Computed values

Compound & Space group & System & Theory & Remark & Result \\
\hline
NbO$_2$F (niobium dioxyfluoride) & Cc, no. 9 & (11$\bar{1}$) facet, terminated by half a plane of OF, with NbO$_2$ beneath and, on the other side, terminated by half a plane of OF, with OF and Nb beneath & DFT-r2SCAN & - & γ$_{avg}$ 0.63 J m⁻²; mean direction-averaged surface stress (tensile positive) -0.1 N/m \\
perovskite LaTmO$_3$ & - & substitutional Cl on the O site (ClO), Wyckoff position 4c at (0.45, 0.25, 0.62), growth conditions giving the defect its lowest formation energy & r²SCAN with HSE06 band edges & further charges may be stable & formation energy at the VBM for charge state +1 -2.20 eV \\